Computed values

| Compound | Functional | Result |
|---|---|---|
| ZrB<sub>2</sub>(11-20) [P6/mmm] on HfZrO<sub>4</sub>(001) [P-1] [baddeleyite (001)] | r²SCAN+rVV10 | minimum atom–atom distance between film and substrate 1.44 angstrom; interfacial dipole shift -0.41 eV |
| Pb(111) [Fm-3m] on SnF<sub>3</sub>(111) [Fm-3m] | r²SCAN+rVV10 | minimum atom–atom distance between film and substrate 2.64 angstrom; interfacial dipole shift -1.01 eV |
| Fm-3m HfN(100) on Ia-3 Lu2O3(100) | r²SCAN+rVV10 | minimum atom–atom distance between film and substrate 2.02 angstrom; interfacial dipole shift 0.77 eV |
| Cr<sub>2</sub>AlC(0001) [P6<sub>3</sub>/mmc] on Si<sub>3</sub>N<sub>4</sub>(0001) [P6<sub>3</sub>/m] | r²SCAN+rVV10 | minimum atom–atom distance between film and substrate 2.04 angstrom; interfacial dipole shift -0.29 eV |
| TaO<sub>2</sub>(100) [P4<sub>2</sub>/mnm] on AlAsO<sub>4</sub>(01-12) [P3<sub>1</sub>21], lattice match 2 | r²SCAN+rVV10 | minimum atom–atom distance between film and substrate 1.80 angstrom; interfacial dipole shift -2.01 eV |
| Fe(111) [Im-3m] on MgAl<sub>2</sub>Se<sub>4</sub>(0001) [R-3m] | r²SCAN+rVV10 | minimum atom–atom distance between film and substrate 2.48 angstrom; interfacial dipole shift 0.282 eV |
| Ta(110) [Im-3m] on Ga<sub>2</sub>O<sub>3</sub>(100) [C2/m] | r²SCAN+rVV10 | minimum atom–atom distance between film and substrate 2.06 angstrom; interfacial dipole shift 0.870 eV |
| Ag(111) [Fm-3m] on Sr<sub>3</sub>P<sub>2</sub>O<sub>8</sub>(0001) [R-3m] | r²SCAN+rVV10 | minimum atom–atom distance between film and substrate 3.00 angstrom; interfacial dipole shift 1.46 eV |
| P63/mmc C(0001) on Cmcm SnSe(010), fit 2 | r²SCAN+rVV10 | minimum atom–atom distance between film and substrate 3.55 angstrom; interfacial dipole shift -0.0254 eV |
| Re(0001) [P6<sub>3</sub>/mmc] on BaGeO<sub>3</sub>(001) [P2<sub>1</sub>2<sub>1</sub>2<sub>1</sub>] | r²SCAN+rVV10 | minimum atom–atom distance between film and substrate 2.31 angstrom; interfacial dipole shift 3.71 eV |
| Cu<sub>3</sub>TaS<sub>4</sub>(100) [P-43m] on SrWO<sub>4</sub>(001) [I4<sub>1</sub>/a] | r²SCAN+rVV10 | minimum atom–atom distance between film and substrate 2.00 angstrom |
| Al(100) [Fm-3m] on TmOI(001) [P4/nmm] | r²SCAN+rVV10 | minimum atom–atom distance between film and substrate 3.82 angstrom; interfacial dipole shift 0.235 eV |
| P6/mmm YCu5(10-10) on Pbcn BiVO4(001) | r²SCAN+rVV10 | minimum atom–atom distance between film and substrate 1.94 angstrom; interfacial dipole shift -1.67 eV |
| P-6m2 NbN(10-10) on R-3m KNdS2(10-14) | r²SCAN+rVV10 | minimum atom–atom distance between film and substrate 2.34 angstrom; interfacial dipole shift 1.61 eV |
| Pr(0001) [P6<sub>3</sub>/mmc] on HfSiO<sub>4</sub>(101) [I4<sub>1</sub>/amd] | r²SCAN+rVV10 | minimum atom–atom distance between film and substrate 2.34 angstrom; interfacial dipole shift 0.83 eV |
| Pb<sub>2</sub>ZrTiO<sub>6</sub>(100) [I4mm] [perovskite (110)] on Sr<sub>2</sub>Ta<sub>2</sub>O<sub>7</sub>(010) [Cmcm] | r²SCAN+rVV10 | minimum atom–atom distance between film and substrate 2.38 angstrom |